1. P63mc CdS(10-10) on Pm-3m SrZrO3(100): r²SCAN+rVV10 with HSE06 band edges valence offset (film less substrate) 0.77 eV, conduction offset (film less substrate) -1.89 eV
2. YOF(0001) [R3̄m]/LaNbO₄(110) [C2/c] heterojunction: r²SCAN+rVV10 with HSE06 band edges valence offset (film less substrate) -0.757 eV, conduction offset (film less substrate) 0.641 eV
3. AgGaTe₂(110) [I4̄2d]/CuInTe₂(110) [I4̄2d] heterojunction: r²SCAN+rVV10 with HSE06 band edges (remark: not checked against measurements) valence offset (film less substrate) -0.12 eV, conduction offset (film less substrate) 0.11 eV
4. Ga₂O₃(101̄1) [R3̄c]/GeO₂(101) [P4₂/mnm] heterojunction: r²SCAN+rVV10 with HSE06 band edges valence offset (film less substrate) -0.952 eV, conduction offset (film less substrate) -0.0671 eV
5. Ba₄As₂O(110) [I4/mmm]/CaAgAs(101̄0) [P6̄2m] heterojunction: r²SCAN+rVV10 with HSE06 band edges valence offset (film less substrate) -0.734 eV
6. AlGaAs₂(112) [P4̄m2] [zincblende (110)]/CaNb₂O₆(100) [Pbcn] heterojunction: r²SCAN+rVV10 with HSE06 band edges valence offset (film less substrate) 1.78 eV, conduction offset (film less substrate) -1.75 eV
7. KBr(100) [Fm3̄m]/Si₃Ge(112) [P4̄m2] [diamond structure (110)] heterojunction: r²SCAN+rVV10 with HSE06 band edges valence offset (film less substrate) -1.75 eV, conduction offset (film less substrate) 2.94 eV
8. P63mc GaN(10-10) on Pmc21 AlGaN2(010) [wurtzite (10-10)]: r²SCAN+rVV10 with HSE06 band edges valence offset (film less substrate) 0.417 eV, conduction offset (film less substrate) -0.773 eV
9. CdTe(110) [F4̄3m]/Y₂Si₂O₇(010) [C2/m] heterojunction: r²SCAN+rVV10 with HSE06 band edges valence offset (film less substrate) 2.87 eV, conduction offset (film less substrate) -2.46 eV
10. MoS₂(0001) [P6₃/mmc]/GeO₂(110) [P4₂/mnm] heterojunction: r²SCAN+rVV10 with HSE06 band edges valence offset (film less substrate) 3.45 eV, conduction offset (film less substrate) 1.14 eV
11. Na₂HgO₂(001) [I4/mmm]/AgYTe₂(001) [P4̄2₁m] heterojunction: r²SCAN+rVV10 with HSE06 band edges valence offset (film less substrate) -1.08 eV, conduction offset (film less substrate) 0.27 eV
12. CuBr(110) [F4̄3m]/CdSiAs₂(110) [I4̄2d] heterojunction: HSE06 (remark: this method missed its lab check) valence offset (film less substrate) -0.26 eV, conduction offset (film less substrate) 0.46 eV